Calculated properties

crystal	space group	system	method	remark	result	observed
Ca4P2Te	I-42d	-	r²SCAN+rVV10	-	electrons per atom (filled shells, P 3p) 5.0; band centre from the valence band top (filled shells, P 3p) -1.22 eV; electrons per atom (filled shells, Te 5s) 1.8; band centre from the valence band top (filled shells, Te 5s) -11.12 eV; electrons per atom (filled shells, Te 5p) 5.3; band centre from the valence band top (filled shells, Te 5p) -2.75 eV	-
Na3Bi2Cl9	P321	-	HSE	-	theoretical least direct gap 4.33 eV; theoretical band gap with spin-orbit coupling 2.98 eV; theoretical least direct gap with spin-orbit coupling 3.09 eV	-
Ir3 Ni1 O6	P2/m	-	r²SCAN+U	-	bulk modulus 234 GPa	-
Cd1 Mg2 Se4 Sn1	Fmmm	-	HSE	doubtful: it includes the strain energy of another functional's geometry	energy relative to the Pmm2 order 0.282 meV/atom	-
Mg3 Ni1 Y4	P4/mmm	-	r²SCAN	-	reflectance (450 nm) 48 %; reflectance (550 nm) 48 %; reflectance (633 nm) 51 %; reflectance (650 nm) 52 %	-
CaPdAl6	P4/mmm	(103) surface	r²SCAN	-	surface energy 1.19 J/m2	-
AlPS4	P-42c	Si on Al's site	r²SCAN+rVV10 with HSE06 band edges	-	transition level above valence band (+1/0) 2.25 eV; transition level below conduction band (+1/0) 1.48 eV; transition level above valence band (0/-1) 3.22 eV; transition level below conduction band (0/-1) 0.50 eV	-
4H-carborundum	-	P(Si)–S(C) complex	HSE	-	net spin moment (charge +3) 0 μB; net spin moment (charge +2) 1 μB; net spin moment (charge +1) 0 μB	-
Co1 Fe1 Si1	Pnma	dilute Ti impurity	r²SCAN	it replaces Fe	heat of solution at saturation 0.48 eV; change of volume 2.3 Å³ per solute atom	-
Fe1 Mg2 Nb2 O8	C2/c	-	r²SCAN+U shifted to the HSE06 gap	-	refractive index at 589 nm (along b) 2.15; refractive index at 589 nm (at 34° from a) 2.18; refractive index at 589 nm (at 34° from c) 2.22	-
ZnSc2GeO6	P-3m1	-	SevenNet-l3i5+D3(BJ) (machine-learned potential)	-	shear modulus (Hill average) 24.59 GPa; Young's modulus (Hill average) 67.61 GPa; elastic constant C11 182.4 GPa; elastic constant C12 136.9 GPa; elastic constant C13 65.45 GPa; elastic constant C33 72.28 GPa	-
Fr2NaInCl6	Fm-3m	-	r²SCAN+rVV10	-	electron density of states mass 0.46 m_e; effective density of conduction states at 300 K 7.9e+18 per cm³; distance to the next conduction band 2.78 eV; hole mass 2.7 m_e; hole density of states mass 9.5 m_e; effective density of valence states at 300 K 7.4e+20 per cm³	-
Ruddlesden–Popper Nd2Ti2O5S2	-	electrons in the conduction band	HSE	-	Seebeck coefficient at 300 K (doping 1e+18 per cm³) -560 μV/K; Seebeck coefficient at 300 K (doping 1e+19 per cm³) -362 μV/K; Seebeck coefficient at 300 K (doping 1e+20 per cm³) -171 μV/K; Seebeck coefficient at 300 K (doping 1e+21 per cm³) -30 μV/K	-
Cr1 F4 Sr1	I4/mcm	(101) slab, outermost layer F, subsurface Cr, from the bulk band edges	r²SCAN+U	-	surface ionization energy 5.29 eV	-
NaYO2 (sodium yttrium oxide)	R-3m	-	r²SCAN with spin–orbit coupling	-	valence spin splitting 0.00 meV; valence spin splitting coefficient α 0.00 eV Å; conduction spin splitting 0.00 meV; conduction spin splitting coefficient α 0.00 eV Å	-
F6 Np1 Pb1	Fm-3m	-	r²SCAN	-	energy above hull 70 meV/atom; cohesive energy 4.96 eV/atom; density 4.70 g/cm³; formation energy with spin-orbit coupling -3.355 eV/atom	-
Al2 Fe3 O12 Si3	Ia-3d	-	LDA	-	elastic constant C33 299 GPa; elastic constant C44 79.5 GPa; elastic constant C66 79.5 GPa	C44 = 94.4 GPa (almandine garnet, single crystal, 293 K, natural garnet)
Au1 Ba1 In1 Sn2	Imm2	-	r²SCAN	-	states at the Fermi level per eV per atom of its element (Ba 5d) 0.26; states at the Fermi level per eV per atom of its element (Au 5d) 0.069; states at the Fermi level per eV per atom of its element (In 5s) 0.070; states at the Fermi level per eV per atom of its element (In 5p) 0.32; states at the Fermi level per eV per atom of its element (Sn 5s) 0.049; states at the Fermi level per eV per atom of its element (Sn 5p) 0.33	-
Fe1 Hf6 P2	P-62m	-	r²SCAN	-	formation energy -0.71 eV/atom	-
Mo5 Nb1	Cmmm	-	r²SCAN+rVV10	-	bulk modulus 261 GPa	-
Ge8 Si3 Sn1	Pm	neutral V(Ge) defect (site 5 of 8), 24-atom cell	r²SCAN	-	largest shift of a host atom 2.248 Å	-
HT-clinoenstatite magnesium metasilicate	-	Mg(Si) defect	r²SCAN with HSE06 band edges	-	zero phonon line (electron capture at charge -1) 3.38 eV; relaxation energy (electron capture at charge -1) 1.37 eV; mean phonon energy (electron capture at charge -1) 69 meV; lower bound on the Huang Rhys factor (electron capture at charge -1) 20.0; classical barrier to nonradiative capture (electron capture at charge -1) 0.73 eV; emission peak if radiative (electron capture at charge -1) 2.01 eV	-
r-BS	R-3m	electrons	r²SCAN with spin–orbit coupling	-	Seebeck coefficient at 300 K (doping 1e+18 per cm³) -650 μV/K; Seebeck coefficient at 300 K (doping 1e+19 per cm³) -452 μV/K; Seebeck coefficient at 300 K (doping 1e+20 per cm³) -259 μV/K; Seebeck coefficient at 300 K (doping 1e+21 per cm³) -88 μV/K	-
Al4 O7 Zn1	C2/c	(110) slab, outermost layer O, subsurface Al	r²SCAN	-	outer atoms move out from slab middle (O) 0.07 Å	-